First-principles data

La₂Cu₃Ga₂ (space group C2/m); r²SCAN; color coordinate L* 78; colour parameter a* 1; colour coordinate b* 4; chroma C* 4
SrPtZnGe2 (space group I-4m2); r²SCAN; color coordinate L* 71; colour parameter a* -2; colour coordinate b* -9; chroma C* 9
Mg₅Ag₄In₄ (space group I4/m); r²SCAN; color coordinate L* 93; colour parameter a* 0.00; colour coordinate b* 0.00; chroma C* 0.00
La₂NiPt₃As₄ (space group P4̄m2); r²SCAN; color coordinate L* 74; colour parameter a* 0.00; colour coordinate b* 2; chroma C* 2
BaNiIr₂ (space group R3̄m); r²SCAN; color coordinate L* 79; colour parameter a* -1; colour coordinate b* 0.00; chroma C* 1
CaYPd2Al4 (space group Amm2); r²SCAN; color coordinate L* 78; colour parameter a* 2; colour coordinate b* -1; chroma C* 2
Cu₇Ag (space group Pmmm); r²SCAN; color coordinate L* 85; colour parameter a* 1; colour coordinate b* 9; chroma C* 9
CaIr₂Al₂ (space group P4/mbm); r²SCAN; color coordinate L* 72; colour parameter a* 4; colour coordinate b* 5; chroma C* 6